DFT results

formula; space group; method; result
Cu1 Pt1; Pm-3m, No. 221; r²SCAN; "unit-cell volume 26.78 Å³; number of atoms in the cell 2"
Cd1 K1 Mg1 S2 Se2 Y1; R3m, No. 160; r²SCAN; unit cell volume (hexagonal axes, Z = 3) 642.2 Å³
Nb3 Si1; Pm-3m, No. 221; MACE-MPA-0 (machine-learned potential); "conventional cell volume 66.20 Å³; number of formula units Z 1"
Ag1 Ge2 Ir1 Mg4; P-6m2, No. 187; MACE-MPA-0 (machine-learned potential); volume of the unit cell (Z = 1) 148.3 Å³
MgTiCu4; F-43m; r²SCAN; "cell volume (Z = 4) 325.5 Å³; volume per atom 13.56 Å³"
Ge3 Hf3 N16 Si6; P1, No. 1; r²SCAN; "unit cell volume 343.9 Å³; number of atoms in the cell 28"
K3 Nb1 S4; Pnma, No. 62; r2SCAN+rVV10; "unit-cell volume 916.8 Å³; number of atoms in the cell 32"
Mo2 S6 W1; Cm, No. 8; MACE-MPA-0+D3(BJ) (machine-learned potential); "cell volume V 317.3 Å³; number of formula units Z 2"